Calculated properties

orthorhombic Sc$_{2}$Ru$_{3}$In (space group #65) was studied in r2SCAN+SOC, where its unit cell volume equals 195.8 Å³ and its number of atoms in the cell equals 12.

Cr3SnS3 (space group Cm) was studied in DFT-r2SCAN, where its unit cell volume equals 257.5 Å³, its number of atoms in the cell equals 14 and its volume per atom equals 18.39 Å³.

Within MACE-MPA-0 (machine-learned potential), cubic Al$_{3}$S$_{4}$ (space group #215) is found to have a conventional cell volume of 145.4 Å³ and a number of formula units Z of 1.

Within r2SCAN+rVV10, tetragonal Tl$_{5}$Bi$_{3}$O (space group #140) is found to have a unit cell volume of 1029 Å³ and a number of atoms in the cell of 36.

Mg2AsCl (space group R3m) was studied in DFT-PBEsol, where its conventional cell volume (hexagonal axes) equals 311.3 Å³, its number of formula units Z equals 3 and its volume per atom equals 25.95 Å³.

Within DFT-r2SCAN, Fe3Al2Si3 (space group P-4n2) is found to have a cell volume V of 388.8 Å³ and a number of atoms in the cell of 32.

monoclinic Sr$_{2}$AuCu (space group #11) was studied in PET-OMat-S (machine-learned potential), where its unit cell volume equals 234.5 Å³ and its number of atoms in the cell equals 8.

Within DFT-r2SCAN, orthorhombic MgPd$_{2}$PtO$_{6}$ (space group #65) is found to have a conventional cell volume of 221.2 Å³ and a number of formula units Z of 2.

U2Pt2In (space group P4/mbm) was studied in DFT-r2SCAN, where its cell volume (Z = 2) equals 226.1 Å³.

Within PBEsol+D3, chalcopyrite zinc silicon diarsenide is found to have a conventional cell volume of 334.2 Å³ and a number of atoms in the cell of 16.

hexagonal CoCu$_{2}$ (space group #187) was studied in DFT-r2SCAN, where its unit cell volume equals 67.87 Å³ and its number of formula units Z equals 2.

tetragonal Mo$_{3}$B$_{2}$ (space group #127) was studied in DFT-PBEsol, where its unit cell volume equals 111.9 Å³, its number of formula units Z equals 2 and its volume per atom equals 11.19 Å³.